DFT results

Mo2Ru5AlB2 [P4/mbm, #127] was studied in r2SCAN meta-GGA, where its Fermi-level DOS projected onto Mo 4d orbitals (per eV per Mo atom) equals 0.48, its Fermi-level DOS projected onto Ru 4d orbitals (per eV per Ru atom) equals 0.22, its Fermi-level DOS projected onto Al 3p orbitals (per eV per Al atom) equals 0.055 and its Fermi-level DOS projected onto B 2p orbitals (per eV per B atom) equals 0.045.

Within r2SCAN meta-GGA, LaY5Se6 [C2/m] is found to have a Fermi-level DOS projected onto La 5d orbitals (per eV per La atom) of 0.90, a Fermi-level DOS projected onto La 4f orbitals (per eV per La atom) of 0.25, a Fermi-level DOS projected onto Y 4d orbitals (per eV per Y atom) of 0.84 and a Fermi-level DOS projected onto Se 4p orbitals (per eV per Se atom) of 0.079.

Within r2SCAN meta-GGA, V7Al45 [C2/m] is found to have a Fermi-level DOS projected onto V 3d orbitals (per eV per V atom) of 1.10 and a Fermi-level DOS projected onto Al 3p orbitals (per eV per Al atom) of 0.20.

Nb3Ru4Zn [P4/mmm, #123] was studied in r2SCAN meta-GGA, where its Fermi-level DOS projected onto Nb 4d orbitals (per eV per Nb atom) equals 0.63, its Fermi-level DOS projected onto Ru 4d orbitals (per eV per Ru atom) equals 0.28 and its Fermi-level DOS projected onto Zn 3d orbitals (per eV per Zn atom) equals 0.004.

Within r2SCAN meta-GGA, Sr3Al2Si4 [C2/m, #12] is found to have a Fermi-level DOS projected onto Sr 4d orbitals (per eV per Sr atom) of 0.50, a Fermi-level DOS projected onto Al 3p orbitals (per eV per Al atom) of 0.28 and a Fermi-level DOS projected onto Si 3p orbitals (per eV per Si atom) of 0.17.

Sc6Mg2CN [Fm-3m] was studied in r2SCAN meta-GGA, where its Fermi-level DOS projected onto Sc 3d orbitals (per eV per Sc atom) equals 0.74, its Fermi-level DOS projected onto C 2p orbitals (per eV per C atom) equals 0.037 and its Fermi-level DOS projected onto N 2p orbitals (per eV per N atom) equals 0.019.

Ba2ZnGa2 [C2/m, #12] was studied in r2SCAN meta-GGA, where its Fermi-level DOS projected onto Ba 5d orbitals (per eV per Ba atom) equals 0.73, its Fermi-level DOS projected onto Zn 3d orbitals (per eV per Zn atom) equals 0.012, its Fermi-level DOS projected onto Ga 4s orbitals (per eV per Ga atom) equals 0.028 and its Fermi-level DOS projected onto Ga 4p orbitals (per eV per Ga atom) equals 0.78.

Y2Sc3Ga4 [P2_1/c, #14] was studied in r2SCAN meta-GGA, where its Fermi-level DOS projected onto Y 4d orbitals (per eV per Y atom) equals 0.63, its Fermi-level DOS projected onto Sc 3d orbitals (per eV per Sc atom) equals 0.61, its Fermi-level DOS projected onto Ga 4s orbitals (per eV per Ga atom) equals 0.009 and its Fermi-level DOS projected onto Ga 4p orbitals (per eV per Ga atom) equals 0.37.

Mg2Pd6Cu [P42/mnm] was studied in r2SCAN meta-GGA, where its Fermi-level DOS projected onto Pd 4d orbitals (per eV per Pd atom) equals 0.17 and its Fermi-level DOS projected onto Cu 3d orbitals (per eV per Cu atom) equals 0.093.

Within r2SCAN meta-GGA, Ra4Ni3CoS8 [Amm2, #38] is found to have a Fermi-level DOS projected onto Ra 6d orbitals (per eV per Ra atom) of 0.063, a Fermi-level DOS projected onto Ni 3d orbitals (per eV per Ni atom) of 0.85, a Fermi-level DOS projected onto Co 3d orbitals (per eV per Co atom) of 0.27 and a Fermi-level DOS projected onto S 3p orbitals (per eV per S atom) of 0.12.

MoCo2Ru [Pmm2, #25] was studied in r2SCAN meta-GGA, where its Fermi-level DOS projected onto Mo 4d orbitals (per eV per Mo atom) equals 0.47, its Fermi-level DOS projected onto Co 3d orbitals (per eV per Co atom) equals 0.71 and its Fermi-level DOS projected onto Ru 4d orbitals (per eV per Ru atom) equals 0.95.

Within r2SCAN meta-GGA, Ag2Ga2Al3 [P-1, #2] is found to have a Fermi-level DOS projected onto Ag 4d orbitals (per eV per Ag atom) of 0.071, a Fermi-level DOS projected onto Ga 4s orbitals (per eV per Ga atom) of 0.11, a Fermi-level DOS projected onto Ga 4p orbitals (per eV per Ga atom) of 0.29 and a Fermi-level DOS projected onto Al 3p orbitals (per eV per Al atom) of 0.23.

ordered TiCu2Ga0.5Al0.5 [P4/mmm, #123] was studied in r2SCAN meta-GGA, where its Fermi-level DOS projected onto Ti 3d orbitals (per eV per Ti atom) equals 1.04, its Fermi-level DOS projected onto Cu 3d orbitals (per eV per Cu atom) equals 0.090, its Fermi-level DOS projected onto Ga 4s orbitals (per eV per Ga atom) equals 0.008, its Fermi-level DOS projected onto Ga 4p orbitals (per eV per Ga atom) equals 0.17 and its Fermi-level DOS projected onto Al 3p orbitals (per eV per Al atom) equals 0.16.

Mg14CoNi [Amm2] was studied in r2SCAN meta-GGA, where its Fermi-level DOS projected onto Co 3d orbitals (per eV per Co atom) equals 0.45 and its Fermi-level DOS projected onto Ni 3d orbitals (per eV per Ni atom) equals 0.36.

Within r2SCAN meta-GGA, Y4ZnAl3 [Imm2, #44] is found to have a Fermi-level DOS projected onto Y 4d orbitals (per eV per Y atom) of 0.94, a Fermi-level DOS projected onto Zn 3d orbitals (per eV per Zn atom) of 0.014 and a Fermi-level DOS projected onto Al 3p orbitals (per eV per Al atom) of 0.36.

Y2CoIr3Si4 [P-4m2] was studied in r2SCAN meta-GGA, where its Fermi-level DOS projected onto Y 4d orbitals (per eV per Y atom) equals 0.68, its Fermi-level DOS projected onto Co 3d orbitals (per eV per Co atom) equals 0.62, its Fermi-level DOS projected onto Ir 5d orbitals (per eV per Ir atom) equals 0.42 and its Fermi-level DOS projected onto Si 3p orbitals (per eV per Si atom) equals 0.34.

ScTaSn [P4/nmm, #129] was studied in r2SCAN meta-GGA, where its Fermi-level DOS projected onto Sc 3d orbitals (per eV per Sc atom) equals 1.00, its Fermi-level DOS projected onto Ta 5d orbitals (per eV per Ta atom) equals 0.67, its Fermi-level DOS projected onto Sn 5s orbitals (per eV per Sn atom) equals 0.006 and its Fermi-level DOS projected onto Sn 5p orbitals (per eV per Sn atom) equals 0.090.

Rh6ZnAl5 [Cmmm] was studied in r2SCAN meta-GGA, where its Fermi-level DOS projected onto Rh 4d orbitals (per eV per Rh atom) equals 0.17, its Fermi-level DOS projected onto Zn 3d orbitals (per eV per Zn atom) equals 0.007 and its Fermi-level DOS projected onto Al 3p orbitals (per eV per Al atom) equals 0.088.

Hf4Ru3Cu [Pmmm, #47] was studied in r2SCAN meta-GGA, where its Fermi-level DOS projected onto Hf 5d orbitals (per eV per Hf atom) equals 0.48, its Fermi-level DOS projected onto Ru 4d orbitals (per eV per Ru atom) equals 0.20 and its Fermi-level DOS projected onto Cu 3d orbitals (per eV per Cu atom) equals 0.24.

Within r2SCAN meta-GGA, Hf2ZrPd4P4 [Pm] is found to have a Fermi-level DOS projected onto Hf 5d orbitals (per eV per Hf atom) of 0.14, a Fermi-level DOS projected onto Zr 4d orbitals (per eV per Zr atom) of 0.21, a Fermi-level DOS projected onto Pd 4d orbitals (per eV per Pd atom) of 0.064 and a Fermi-level DOS projected onto P 3p orbitals (per eV per P atom) of 0.062.

Within r2SCAN meta-GGA, Y3Pd3InAl2 [Amm2, #38] is found to have a Fermi-level DOS projected onto Y 4d orbitals (per eV per Y atom) of 0.89, a Fermi-level DOS projected onto Pd 4d orbitals (per eV per Pd atom) of 0.18, a Fermi-level DOS projected onto In 5s orbitals (per eV per In atom) of 0.033, a Fermi-level DOS projected onto In 5p orbitals (per eV per In atom) of 0.66 and a Fermi-level DOS projected onto Al 3p orbitals (per eV per Al atom) of 0.64.

Y3Ni7B2 [P6_3/mmc, #194] was studied in r2SCAN meta-GGA, where its Fermi-level DOS projected onto Y 4d orbitals (per eV per Y atom) equals 0.46, its Fermi-level DOS projected onto Ni 3d orbitals (per eV per Ni atom) equals 0.43 and its Fermi-level DOS projected onto B 2p orbitals (per eV per B atom) equals 0.30.

Within r2SCAN meta-GGA, YNi3Al9 [R32] is found to have a Fermi-level DOS projected onto Y 4d orbitals (per eV per Y atom) of 0.42, a Fermi-level DOS projected onto Ni 3d orbitals (per eV per Ni atom) of 0.15 and a Fermi-level DOS projected onto Al 3p orbitals (per eV per Al atom) of 0.12.

SrPt2In2 [C2/m] was studied in r2SCAN meta-GGA, where its Fermi-level DOS projected onto Sr 4d orbitals (per eV per Sr atom) equals 0.24, its Fermi-level DOS projected onto Pt 5d orbitals (per eV per Pt atom) equals 0.25, its Fermi-level DOS projected onto In 5s orbitals (per eV per In atom) equals 0.077 and its Fermi-level DOS projected onto In 5p orbitals (per eV per In atom) equals 0.36.